First-principles data

Pd7MgTe2 (Fmmm, No. 69), substitutional I on the Te site, 1 in 6 / GAM / density of states within about 0.4 eV of the Fermi energy: 0.489 states/eV per atom
Sc4SbAsS2 (R-3m, No. 166), 1 + 1 superlattice / HSE06 / density of states within about 0.4 eV of the Fermi energy: 0.338 states/eV per atom
dinickel germanide (P63/mmc, No. 194) / r2SCAN / density of states within about 0.4 eV of the Fermi energy: 0.545 states/eV per atom
Al2Mo2VNb3 (C2, No. 5) / PBEsol / density of states within about 0.4 eV of the Fermi energy: 1.102 states/eV per atom / enthalpy of mixing ΔH_mix from the Ama2 end members V2MoAl and Nb2MoAl: 14.54 meV/atom
CaRh3GaGe (P-6m2) / PBEsol / density of states within about 0.4 eV of the Fermi energy: 0.512 states/eV per atom
Ni2Fe (P-62m, No. 189) / r2SCAN / density of states within about 0.4 eV of the Fermi energy: 0.797 states/eV per atom / DOS spin polarization near EF: -66.22 % / largest atomic spin magnetic moment: 3.020 μB
Ta2TiCr2C5 (R3m, No. 160) / PBEsol (remark: not the ground state) / density of states within about 0.4 eV of the Fermi energy: 0.560 states/eV per atom / DOS spin polarization near EF: 37.73 % / largest atomic spin magnetic moment: 1.388 μB
delta-SnAu / mBEEF / density of states within about 0.4 eV of the Fermi energy: 0.297 states/eV per atom
titanium monosulphide (P-6m2, No. 187), substitutional Sn on the Ti site, 1 in 18 / OFR2 / density of states within about 0.4 eV of the Fermi energy: 0.363 states/eV per atom
PdCo3Fe (P-1, No. 2), P-1 order with 75% unlike pairs / PBEsol / density of states within about 0.4 eV of the Fermi energy: 1.038 states/eV per atom / DOS spin polarization near EF: -58.24 % / largest atomic spin magnetic moment: 2.696 μB / relative energy E_rel (reference: Cm ordering): -12.47 meV/atom
Sn2Ir2Ba (Cmme, No. 67), substitutional Ga on the Sn site (4-fold site), 1 in 12 / r2SCAN-L / density of states within about 0.4 eV of the Fermi energy: 0.571 states/eV per atom
Sn2V (Fddd, No. 70) / PBEsol / density of states within about 0.4 eV of the Fermi energy: 0.692 states/eV per atom
V3Zr3C (Fd-3m, No. 227), substitutional Ti on the vanadium site (site 1 of 2), 1 in 12 / BEEF-vdW / density of states within about 0.4 eV of the Fermi energy: 1.320 states/eV per atom
Ru6FeW (P4/mmm, No. 123), +3.38% shear strain between [001] and [110] / PBEsol (remark: not the ground state) / density of states within about 0.4 eV of the Fermi energy: 1.124 states/eV per atom / largest atomic spin magnetic moment: 1.778 μB / energy difference ΔE with respect to the unstrained lattice: 10.25 meV/atom / shear stress σs: 7.286 GPa
Ga3Ir2Ba (Cmcm, No. 63), substitutional In on the Ga site (6-fold site), 1 in 12 / MS-B86bl / density of states within about 0.4 eV of the Fermi energy: 0.425 states/eV per atom
In2Cu17 (R-3m, No. 166), substitutional Ge on the In site, 1 in 4 / r2SCAN / density of states within about 0.4 eV of the Fermi energy: 0.325 states/eV per atom